{"formula": "cubic LiHfPtAl", "sg": "#216", "xc": "DFT-LDA", "unit-cell volume [Å³]": 237.3, "number of atoms in the cell": 16}
{"formula": "K2TiO2Te", "sg": "Cmcm", "xc": "r2SCAN+rVV10", "unit-cell volume [Å³]": 565.4, "number of atoms in the cell": 24}